When elpasolite Rb2NaAlF6 (Fm-3m) is calculated with PBEsol+D3, the unit cell volume is 558.8 Å³ and the number of atoms in the cell is 40.
When Ga8Al7PbAs15S (Cm) is calculated with HSE06, the unit cell volume (Z = 2) is 1499 Å³.
When SiO2 (I41/amd) is calculated with WC, the unit cell volume is 104.6 Å³ and the number of atoms in the cell is 12.
When TlCl (Fm$\bar{3}$m) is calculated with PBEsol, the unit cell volume (8 atoms) is 253.6 Å³ and the volume per atom is 31.70 Å³.
We ran r²SCAN+rVV10 on CdAu$_{2}$Sn (Fm$\bar{3}$m) and found that its unit cell volume is 320.2 Å³, its number of atoms in the cell is 16 and its volume per atom is 20.02 Å³.
When Hf$_{3}$Ti$_{6}$CN$_{2}$ (C2/m) is calculated with HSE03, the unit cell volume is 360.7 Å³ and the number of formula units Z is 2.
We ran r²SCANh on Rb$_{5}$AuO$_{2}$Te (P4/mmm) and found that its unit cell volume is 303.7 Å³, its number of atoms in the cell is 9 and its volume per atom is 33.75 Å³.
When WIrCoNi (Pmmm) is calculated with PBE, the unit cell volume is 51.59 Å³, the number of atoms in the cell is 4 and the volume per atom is 12.90 Å³.
We ran PBEsol on Li2SOH2 (Pmn21) and found that its unit cell volume (12 atoms) is 128.4 Å³.
When BaSr$_{3}$Ga$_{4}$Si$_{4}$ (P$\bar{6}$m2) is calculated with r2SCAN, the unit cell volume (12 atoms) is 295.8 Å³.
We ran r²SCAN+rVV10 on Zn$_{4}$Se$_{2}$TeS (I$\bar{4}$2m) and found that its unit cell volume (16 atoms) is 366.5 Å³.
We ran PET-OMat-S (machine-learned potential) on SnSi$_{5}$C$_{3}$Ge$_{3}$ (P3m1) and found that its unit cell volume is 187.6 Å³ and its number of atoms in the cell is 12.
When HfZr2Al (P4/mmm) is calculated with PBE, the unit cell volume (Z = 1) is 83.28 Å³.
We ran r²SCAN+rVV10 on NiMnSe$_{4}$ (P2/m) and found that its unit cell volume is 121.8 Å³ and its number of atoms in the cell is 6.
When Ga$_{4}$Al$_{2}$PSb$_{2}$As$_{3}$ (P1) is calculated with PBEsol, the unit cell volume (12 atoms) is 289.5 Å³.
We ran PBEsol on LaTeF (R$\bar{3}$m) and found that its unit cell volume (hexagonal axes, 18 atoms) is 497.6 Å³.
When In$_{2}$Al$_{5}$P$_{7}$ (I$\bar{4}$m2) is calculated with GFN1-xTB (tight binding), the unit cell volume is 639.8 Å³ and the number of atoms in the cell is 28.
When Na$_{2}$CaSnCl$_{6}$ (R3) is calculated with PBEsol, the unit cell volume (hexagonal axes, 30 atoms) is 800.9 Å³.
When La$_{3}$Ag$_{2}$NiGa$_{2}$Sn (Cm) is calculated with MACE-MPA-0 (machine-learned potential), the unit cell volume (36 atoms) is 845.5 Å³.
When CdZnO$_{2}$ (R3m) is calculated with PBE, the unit cell volume (hexagonal axes) is 175.3 Å³ and the number of formula units Z is 3.
When SrCa$_{2}$O$_{3}$ (P$\bar{3}$m1) is calculated with r2SCAN, the unit cell volume is 89.22 Å³, the number of atoms in the cell is 6 and the volume per atom is 14.87 Å³.
We ran r2SCAN on Hf$_{3}$V$_{3}$Ga$_{2}$B (P$\bar{6}$2m) and found that its unit cell volume (Z = 1) is 140.3 Å³.
We ran LAK on orthorhombic PdGe and found that its unit cell volume is 136.7 Å³ and its number of formula units Z is 4.
We ran HSE06 on TiIr (Cmmm) and found that its unit cell volume is 117.8 Å³ and its number of atoms in the cell is 8.
When V$_{2}$Pt$_{3}$Zn (P4/mmm) is calculated with r2SCAN, the unit cell volume (Z = 1) is 84.39 Å³.
When Hf$_{2}$Rh (I4/mcm) is calculated with PBEsol, the unit cell volume is 225.6 Å³ and the number of formula units Z is 4.
When MnNi$_{2}$As (P4/mmm) is calculated with PET-OMat-S (machine-learned potential), the unit cell volume is 48.31 Å³ and the number of atoms in the cell is 4.
When VSb$_{3}$(PO$_{4}$)$_{6}$ (P1) is calculated with r²SCAN+U, the unit cell volume is 445.1 Å³ and the number of atoms in the cell is 34.
We ran SevenNet-l3i5 (machine-learned potential) on Fe2Pt3Pd3 (P4mm) and found that its unit cell volume (8 atoms) is 119.0 Å³ and its volume per atom is 14.88 Å³.
We ran MS0 on BaClBr (Pnma) and found that its unit cell volume is 414.6 Å³ and its number of atoms in the cell is 12.
When Pb$_{6}$S$_{5}$Se (C2/m) is calculated with PET-MAD-S 1.6 (machine-learned potential), the unit cell volume is 653.4 Å³ and the number of atoms in the cell is 24.
We ran HSE06 on K$_{2}$BrClF$_{2}$ (I4mm) and found that its unit cell volume is 287.7 Å³, its number of atoms in the cell is 12 and its volume per atom is 23.98 Å³.